Calculated properties

| crystal | space group | system | theory | mean binding energy of the H that fills it [eV] |
|---|---|---|---|---|
| Sm2Pt2Hg | #127 | element: H | DFT-r2SCAN | 0.12 |